trigonal RaBiPtO6 (No. 149) by r2SCAN -> Ra-site V_zz -28.9 ×10²¹ V/m², quadrupole asymmetry parameter for radium 0.22, Bi-site V_zz 25.5 ×10²¹ V/m², quadrupole asymmetry parameter for bismuth 0.23, absolute value of eQV_zz/h at the bismuth nucleus 260 MHz, maximum bismuth nuclear quadrupole resonance (NQR) frequency 43.1 MHz
cubic double perovskite Ba2FeReO6 by r2SCAN -> modulus of elasticity in shear 77 GPa, modulus of elasticity 200 GPa
Bi10Mo3O24 (C2) by r2SCAN -> hole Fröhlich parameter α_h 9.43, mean energy of the longitudinal polar phonons 43 meV
Ta3Mo3Sb2 (R32) by TM -> computed band-gap energy 0.00 eV
BaMnF6 (R-3m) by r²SCAN+U shifted to the HSE06 gap -> refractive index perpendicular to the c axis at 589 nm 1.64, RI at 589 nm (along c) 1.67
rhombohedral Ca3Rh2(SeO3)6 (No. 167) by r²SCAN shifted to the HSE06 gap -> refractive index perpendicular to the c axis at 589 nm 2.05, RI at 589 nm (along c) 1.94
MnFe2In (P4/mmm) by LDA -> bulk modulus B 163 GPa
orthorhombic Li2ZrWN4 (No. 31) by r2SCAN -> E_hull 15 meV/atom, cohesive energy (E_coh) 5.60 eV per atom, mass density 5.92 g/cm^3, heat of formation with spin-orbit effects included -1.101 eV per atom
orthorhombic (ClO2)GeF5 (No. 20) by r²SCAN and r²SCAN+rVV10 -> refractive index n_a (E ∥ a) 1.642, n_b 1.476, refractive index n_c (E ∥ c) 1.590
orthorhombic Ca3GeS4 (No. 25), P_S (next to 2 Ca and 4 Ge), 1 in 16 by r2SCAN -> length of lattice vector a 3.989 angstrom, b lattice parameter 11.37 angstrom, c lattice constant 4.012 angstrom, avg. dopant–NN distance (6 neighbors) 2.721 angstrom, relative change in mean atomic volume 0.049 %
trigonal CaPdAsO6 (No. 149) by r2SCAN (remark: may be too low, without LO-TO splitting) -> largest phonon frequency in the Brillouin zone 699 cm⁻¹
rhombohedral Pb4Te3S (No. 166), temperature: 600, bands: hse06, carriers: holes, doping: 19 by AMSET without the carriers' screening of phonons (r²SCAN's bands fitted to HSE06's, with spin-orbit coupling) -> AMSET thermopower at 600 K for 10¹⁹ cm⁻³ hole doping 239 μV/K, AMSET power factor S²σ at optimal hole doping at 600 K 24.7 μW/(cm K²), (S²σ)_max for hole doping along the highest-PF axis (AMSET, T = 600 K) 25.0 μW/(cm K²), ratio of the maximum p-type power factor along the best axis to the worst-axis power factor at the same carrier concentration (AMSET, 600 K) 1.0, p-type zT_max at 600 K for an assumed κ_lat 0.51
tetragonal carbon dioxide (CO2) (No. 136), at 4 GPa by r²SCAN+rVV10 (remark: doubtful) -> m_h* (harmonic average over directions) 1.975 m₀
monoclinic C18H19N (No. 5) by r²SCAN+rVV10 -> mean Bader charge on carbon atoms 0.04 e, mean Bader charge on hydrogen atoms 0.03 e, mean Bader charge on nitrogen atoms -1.30 e
trigonal cadmium pertechnetate (CdTc2O8) (No. 164) by rev-vdW-DF2 -> mass density 3.85 g/cm^3, formation energy ΔE_cp relative to the most competing phases -111 meV/atom
BaIr2F12 (P-1) by r²SCAN+rVV10 -> largest on-site spin moment (sphere-integrated) 0.84 μB
monoclinic BiRuS (No. 14), at 600 K by r2SCAN -> median mean free path of heat carriers 130 nm, median heat-carrier speed 2.7 km/s, median relaxation time τ of the heat carriers 40 ps
orthorhombic LiCuPuSe3 (No. 63) by HSE06 -> computed band-gap energy 0.66 eV
orthorhombic HfCrB4 (No. 55) by r2SCAN -> average volume per atom 8.9 Å^3/atom
C20H16N2O2 (P-1) by r²SCAN+rVV10 shifted to the HSE06 gap -> static index of refraction (electronic only) 1.93, optical dielectric constant 3.73, real part of the complex refractive index at 589 nm 2.07, static electronic birefringence 0.700, birefringence at a wavelength of 589 nm 0.970, photon energy at which the direct absorption coefficient reaches 1 μm⁻¹ 3.20 eV
triclinic TiV3O8 (No. 1) by r²SCAN+U and HSE06 -> maximum polar LO phonon wavenumber 983 cm⁻¹
cubic RuPdAl2 (No. 225) by LDA -> average volume per atom 13.2 Å^3/atom
Cr3P (I-4) by r2SCAN -> electronic density of states at the Fermi level N(E_F) 0.24 per eV per atom
ML HfSe2/MoSi2(110) by r²SCAN+rVV10 -> unrelaxed work of adhesion 0.722 J/m2, interface distance d 2.859 angstrom, WF of the contact 4.139 eV, vacuum level change (sheet-covered minus bare surface) 0.706 eV
orthorhombic Sc6Ir5Ga (No. 71) by r2SCAN -> λ at the reflectance dip 430 nm, reflectivity at the bottom of the spectral dip 31 %
triclinic Cu2Ti3W(PO4)6 (No. 1) by r²SCAN+U -> ΔH_f -2.50 eV per atom
cubic MgPd2Ag (No. 225) by HSE06 -> density of states within about 0.2 eV of the Fermi energy 0.175 states/eV per atom, polycrystalline shear modulus in the Voigt-Reuss-Hill approximation 30.07 GPa, Young's modulus E in the Hill approximation 82.85 GPa, energy difference ΔE with respect to the P4/mmm phase -2.65 meV/atom, Hill-averaged Poisson ratio 0.378
monoclinic ScZn5 (No. 12) by r2SCAN -> 3d-projected local density of states at the Fermi level per eV per scandium atom 0.92, 3d-projected local density of states at the Fermi level per eV per zinc atom 0.008
tetragonal Ru4ZnGa2Sn (No. 123), (100) face by r²SCAN+rVV10 -> surface energy per unit area 1.99 J/m2
tetragonal MgV2O4 (No. 88), (110) face, terminated by a half-occupied layer of Mg over V2O4, pattern: 1 of 2 that end so, from the bulk band edges by r²SCAN+U -> surface EA 2.77 eV
tetragonal GdCo2Si2 (No. 123), on the lattice of GdIr2Si2 by PBEsol -> density of states within about 0.4 eV of the Fermi energy 0.792 states/eV per atom, spin polarization around the Fermi energy 13.66 %, maximum phonon frequency at Γ (simulation cell) 338.8 cm⁻¹, max. atomic spin moment m_s 7.022 μB
Ir(001)/tetragonal zirconia-structured ZrO2(001) interface by r²SCAN+rVV10 (remark: this method failed a lab check: a work of adhesion's change between two substrates) -> work of separation 1.88 J/m2, work of adhesion (capped at twice the metal surface energy) 1.88 J/m2, wetting angle 118 deg